When V4Fe5Al in P4/mmm, no. 123 is calculated with DFT (r2SCAN) (remark: metallic, and in good metals electrons carry most of the heat), the bulk-to-shear modulus ratio is 1.08, the longitudinal wave speed cL is 6.02 km/s, the speed of sound (transverse waves) is 3.88 km/s, the mean sound speed is 4.25 km/s, the Debye temp. is 549 K and the lower limit of lattice thermal conductivity is 1.4 W m⁻¹ K⁻¹.

When SrCaAl2Si2 in P-3m1, no. 164 is calculated with DFT (r2SCAN) (remark: metallic, and in good metals electrons carry most of the heat), the bulk-to-shear modulus ratio is 1.35, the longitudinal wave speed cL is 6.43 km/s, the speed of sound (transverse waves) is 3.92 km/s, the mean sound speed is 4.33 km/s, the Debye temp. is 449 K and the lower limit of lattice thermal conductivity is 0.96 W m⁻¹ K⁻¹.

When Bi4SnS7 in Cm, no. 8 is calculated with r²SCAN+rVV10, the bulk-to-shear modulus ratio is 1.87, the longitudinal wave speed cL is 3.43 km/s, the speed of sound (transverse waves) is 1.91 km/s, the mean sound speed is 2.13 km/s, the Debye temp. is 216 K and the lower limit of lattice thermal conductivity is 0.47 W m⁻¹ K⁻¹.

When La6Mg2CoIr in I4/m is calculated with DFT (r2SCAN) (remark: metallic, and in good metals electrons carry most of the heat), the bulk-to-shear modulus ratio is 3.78, the longitudinal wave speed cL is 3.15 km/s, the speed of sound (transverse waves) is 1.39 km/s, the mean sound speed is 1.57 km/s, the Debye temp. is 145 K and the lower limit of lattice thermal conductivity is 0.32 W m⁻¹ K⁻¹.

When VMnNiIr in Pmmm is calculated with DFT (r2SCAN) (remark: metallic, and in good metals electrons carry most of the heat), the bulk-to-shear modulus ratio is 2.06, the longitudinal wave speed cL is 5.29 km/s, the speed of sound (transverse waves) is 2.87 km/s, the mean sound speed is 3.20 km/s, the Debye temp. is 408 K and the lower limit of lattice thermal conductivity is 1.1 W m⁻¹ K⁻¹.

We ran r²SCAN+U+rVV10 on K4MnBr6 in R-3c and found that its bulk-to-shear modulus ratio is 1.74, its longitudinal wave speed cL is 3.16 km/s, its speed of sound (transverse waves) is 1.80 km/s, its mean sound speed is 2.00 km/s, its Debye temp. is 188 K and its lower limit of lattice thermal conductivity is 0.38 W m⁻¹ K⁻¹.

We ran r²SCAN+rVV10 on C6H15AgF6N3P in P-1 and found that its bulk-to-shear modulus ratio is 2.54, its longitudinal wave speed cL is 3.54 km/s, its speed of sound (transverse waves) is 1.80 km/s, its mean sound speed is 2.01 km/s, its Debye temp. is 294 K and its lower limit of lattice thermal conductivity is 0.95 W m⁻¹ K⁻¹.

We ran r²SCAN+rVV10 on vacancy-ordered double perovskite potassium hexabromoplatinate(IV) and found that its bulk-to-shear modulus ratio is 2.05, its longitudinal wave speed cL is 2.65 km/s, its speed of sound (transverse waves) is 1.44 km/s, its mean sound speed is 1.61 km/s, its Debye temp. is 155 K and its lower limit of lattice thermal conductivity is 0.32 W m⁻¹ K⁻¹.

When HfZrSeS5 in Pm is calculated with r²SCAN+rVV10, the bulk-to-shear modulus ratio is 1.78, the longitudinal wave speed cL is 3.85 km/s, the speed of sound (transverse waves) is 2.18 km/s, the mean sound speed is 2.43 km/s, the Debye temp. is 261 K and the lower limit of lattice thermal conductivity is 0.60 W m⁻¹ K⁻¹.

We ran DFT (r2SCAN) on ErCu4Al8 in I4/mmm, no. 139 (remark: metallic, and in good metals electrons carry most of the heat) and found that its bulk-to-shear modulus ratio is 1.58, its longitudinal wave speed cL is 6.23 km/s, its speed of sound (transverse waves) is 3.65 km/s, its mean sound speed is 4.04 km/s, its Debye temp. is 490 K and its lower limit of lattice thermal conductivity is 1.2 W m⁻¹ K⁻¹.

We ran DFT (r2SCAN) on CsGaH4 in Pnma and found that its bulk-to-shear modulus ratio is 1.89, its longitudinal wave speed cL is 2.33 km/s, its speed of sound (transverse waves) is 1.30 km/s, its mean sound speed is 1.44 km/s, its Debye temp. is 160 K and its lower limit of lattice thermal conductivity is 0.38 W m⁻¹ K⁻¹.

We ran r²SCAN+U on MnGe2O6 in C2/c, no. 15 and found that its bulk-to-shear modulus ratio is 1.80, its longitudinal wave speed cL is 6.56 km/s, its speed of sound (transverse waves) is 3.70 km/s, its mean sound speed is 4.12 km/s, its Debye temp. is 536 K and its lower limit of lattice thermal conductivity is 1.5 W m⁻¹ K⁻¹.